DFT results

crystal & space group & system & theory & remark & result \\
\hline
CoGa2(100) surface & P4/mmm & - & r2SCAN & on (100), nearest to Co & barrier to splitting gaseous H2 in r2SCAN 0.38 eV; energy of H2's fragments side by side in r2SCAN -0.41 eV \\
BaZnO2(130) surface & Cmcm & - & r2SCAN & on (130), nearest to O and Zn & barrier to splitting gaseous H2 in r2SCAN 0.36 eV; barrier to splitting adsorbed H2 in r2SCAN 0.53 eV; transition-state energy for splitting H2 in r2SCAN 0.36 eV \\
CuZn2AlS4 & I-42m & (102) surface & r2SCAN & on (102), next to Al and S & barrier to splitting gaseous H2 in r2SCAN 0.55 eV; barrier to splitting adsorbed H2 in r2SCAN 0.64 eV; transition-state energy for splitting H2 in r2SCAN 0.55 eV; energy of H2's fragments side by side in r2SCAN -0.09 eV \\